Simulation summary

crystal & method & remark & result \\
\hline
Fe$_{3}$Ir electrode on a-ZrO$_{2}$ & r²SCAN & a learned potential made the glass; this method failed a lab check: effective work function on HfO₂ & effective work function 4.453 eV \\
Pt$_{3}$Ni electrode on a-ZrO$_{2}$ & r²SCAN & a learned potential made the glass; this method failed a lab check: effective work function on HfO₂ & effective work function 4.971 eV \\
Ta$_{3}$Sr electrode on a-SiO$_{2}$ & r²SCAN & a learned potential made the glass & effective work function 2.97 eV; work function of the parted electrode 2.48 eV; unrelaxed work of separation 2.49 J/m² \\
crystalline Mo$_{3}$NbN$_{4}$ electrode on a-Al$_{2}$O$_{3}$, with 7 O/nm² at the interface & r²SCAN & a learned potential made the glass; this method failed its lab check & effective work function 4.291 eV \\